Simulation summary

| crystal | symmetry | theory | result |
|---|---|---|---|
| trigonal CsLiZrF₆ | P312 | DFT-HSE06 | unit cell volume 171.9 Å³; number of atoms in the cell 9; volume per atom 19.09 Å³ |
| AlZrTaC3 | C2/m | DFT-PBE | unit cell volume (Z = 4) 274.1 Å³; volume per atom 11.42 Å³ |
| rock-salt germanium carbide | Fm-3m | DFT-PBEsol | unit cell volume (Z = 4) 81.82 Å³ |
| rhombohedral K₄HgSb₂ | R-3m | r2SCAN+rVV10 | unit cell volume (hexagonal axes, Z = 3) 911.0 Å³; volume per atom 43.38 Å³ |
| hexagonal La₃Pt₂CuIn₃ | P-62m | DFT-r2SCAN | unit cell volume 214.1 Å³; number of atoms in the cell 9 |
| monoclinic FeW₃B₄ | Pc | DFT-PBEsol | unit cell volume (16 atoms) 156.6 Å³ |
| orthorhombic MgScPt | Cmcm | MACE-MPA-0 (machine-learned potential) | unit cell volume 225.3 Å³; number of formula units Z 4 |
| rhombohedral TaNbC₂ | R-3m | DFT (LDA) | unit cell volume (hexagonal axes) 129.6 Å³; number of atoms in the cell 12 |
| rhombohedral Zr₃ON | R32 | DFT-PBEsol | unit cell volume (hexagonal axes) 421.7 Å³; number of atoms in the cell 30; volume per atom 14.06 Å³ |
| Mo2WN | P63/mmc | DFT-PBEsol | unit cell volume (8 atoms) 103.5 Å³; volume per atom 12.94 Å³ |
| NaMgSb | F-43m | r2SCAN+D3(BJ) | unit cell volume (12 atoms) 327.0 Å³; volume per atom 27.25 Å³ |
| Sr3Ir2Sn2 | Pbcm | DFT-r2SCAN | unit cell volume 755.2 Å³; number of atoms in the cell 28; volume per atom 26.97 Å³ |
| cubic Mg₁₃In₁₆ | I-43m | DFT-r2SCAN | unit cell volume 1378 Å³; number of formula units Z 2 |
| TiRh2Si | Fmmm | r2SCAN+SOC | unit cell volume 217.5 Å³; number of formula units Z 4 |
| rhombohedral PdPtNiSi₃ | R3m | PET-OMat-S (machine-learned potential) | unit cell volume (hexagonal axes, Z = 3) 271.4 Å³ |
| orthorhombic Sr₂Mg₃Zn₆ | Cmmm | DFT-r2SCAN | unit cell volume 518.3 Å³; number of formula units Z 2; volume per atom 23.56 Å³ |